Computed values

Compound, Symmetry, Functional, Result
La3Ni8Al, R3m, DFT (r2SCAN), cell volume V (hexagonal axes) 550.4 Å³; number of formula units Z 3
Sr2AuAsO6, C2/m, DFT-PBEsol, cell volume V (20 atoms) 263.3 Å³; volume per atom 13.16 Å³
MgZn3, P6_3/mmc, PET-OMAD-S (machine-learned potential), cell volume V (8 atoms) 122.7 Å³
SnSiGe2O8, P-1, rigid-ion Morse (force field), cell volume V 116.7 Å³; number of formula units Z 1
CaLaFeTiO6, Pc, DFT (r2SCAN), cell volume V 234.2 Å³; number of formula units Z 2; volume per atom 11.71 Å³
calomel (HgCl), -, PET-OMAD-S+D3(BJ) (machine-learned potential), cell volume V (8 atoms) 201.1 Å³
RbZnBP2O8, P-1, DFT (r2SCAN), cell volume V 353.6 Å³; number of formula units Z 2
TaSi2C3, P3m1, AM05, cell volume V (6 atoms) 69.87 Å³
Rh5Cu2SiB2, P4/mbm, DFT (r2SCAN), cell volume V 237.0 Å³; number of formula units Z 2
Sr2RuO2S2, Imm2, vdW-DF-C09, cell volume V (Z = 2) 252.0 Å³
PbHgS2, P-6m2, r2SCAN+rVV10, cell volume V 257.2 Å³; number of formula units Z 2
Na2ScSbSe4, P2/m, DFT (r2SCAN), cell volume V (Z = 1) 195.6 Å³
alpha-PtO2, P-3m1, HSE06+D3, cell volume V 35.18 Å³; number of formula units Z 1
BaRu2B2, Fddd, DFT (r2SCAN), cell volume V (40 atoms) 639.2 Å³; volume per atom 15.98 Å³
GeHfCSn, R3m, DFT-PBEsol, "cell volume V (hexagonal axes, Z = 3) 245.8 Å³; volume per atom 20.48 Å³"
Sc2SiO5, I4_1/amd, DFT (r2SCAN), cell volume V 396.8 Å³; number of atoms in the cell 32